Simulation summary

TiSiC2 in P63mc, -1.5% biaxial strain in the (10-10) plane by DD-r2SCANH => computed smallest direct gap 1.551 eV
Al3P2As in P-4m2 by DD-RSH-CAM => computed smallest direct gap 2.207 eV
monoclinic GaScGe$_{2}$O$_{7}$ in C2, No. 5 by HSE => computed smallest direct gap 5.366 eV
wurtzite BeSe, strained +4.5% in shear between [1$\bar{1}$00] and [11$\bar{2}$0] by HSE => computed smallest direct gap 4.726 eV [measured: unstrained BeSe (zincblende, F-43m): smallest direct gap = 5.5 eV (direct gap at zone centre)]
trigonal Al$_{3}$AsSb$_{2}$ in P3m1, No. 156, pressurized to 2 GPa by MS-PBEl => computed smallest direct gap 0.926 eV
Na2LiCoH6 in P-3m1 by HSE => computed smallest direct gap 4.287 eV
orthorhombic PbLaLiSeTe$_{2}$ in Cmcm, No. 63 by DSH+SOC => computed smallest direct gap 1.907 eV
rhombohedral CaPdO$_{3}$ in R$\bar{3}$, No. 148 by TPSS => computed smallest direct gap 1.524 eV
trigonal CdSnTeO$_{6}$ in P312, No. 149 by LDA => computed smallest direct gap 2.070 eV
triclinic YGaI$_{2}$Cl$_{2}$ in P$\bar{1}$, No. 2, (001) biaxial strain, ε = +1% by vdW-DF => computed smallest direct gap 1.759 eV
trigonal Zr$_{3}$SSe$_{5}$ in P3m1, No. 156, pressurized to 4 GPa by M08-SO => computed smallest direct gap 3.681 eV
tetragonal YInV$_{2}$O$_{8}$ in I$\bar{4}$m2, No. 119 by r2SCAN+D3(BJ)-ATM => computed smallest direct gap 3.093 eV
monoclinic TlMgCuS$_{2}$ in P2/c, No. 13, pressurized to 1.5 GPa by DD-RSH-CAM => computed smallest direct gap 3.179 eV
(110)-oriented monoclinic Ta$_{2}$Se$_{3}$ surface in P2$_{1}$/m, No. 11, 8.9 Å thin film by HSE => computed smallest direct gap 0.616 eV
rhombohedral As$_{2}$Se$_{3}$ in R$\bar{3}$m, No. 166, (0001) biaxial strain, ε = +1.2% by N12-SX => computed smallest direct gap 0.841 eV [measured: unstrained As2Se3 (phase not stated): smallest direct gap = 2.2 eV (single crystal, optical absorption and photoconduction)]
LiCaCoH6 in F-43m, -2% biaxial strain in the (110) plane by PBE0 => computed smallest direct gap 5.248 eV
rhombohedral Pb$_{2}$Zn$_{4}$S$_{5}$Se in R3m, No. 160 by r2SCAN+rVV10 => computed smallest direct gap 0.965 eV
trigonal BaCaAg$_{2}$As$_{2}$ in P$\bar{3}$m1, No. 164, uniaxial strain ∥ [11$\bar{2}$0]: +1.5%, transverse dimensions constant by evGW0@r2SCAN => computed smallest direct gap 0.233 eV
YSc3O8 in Cm by r2SCAN+D3(BJ) => computed smallest direct gap 4.169 eV
ZrTiS4 in P2/m by HSE12s => computed smallest direct gap 1.256 eV
double perovskite Cs$_{2}$AgAsCl$_{6}$ by HSE => computed smallest direct gap 3.212 eV
orthorhombic MgCd$_{2}$S$_{3}$ in Cmc2$_{1}$, No. 36 by HSE => computed smallest direct gap 2.969 eV
triclinic C$_{6}$H$_{14}$N$_{4}$O$_{4}$S$_{2}$ in P$\bar{1}$, No. 2 by PBE0-1/3 => computed smallest direct gap 5.155 eV
orthorhombic CO$_{2}$ in Pbcn, No. 60 by PBEsol+D3(BJ) => computed smallest direct gap 6.596 eV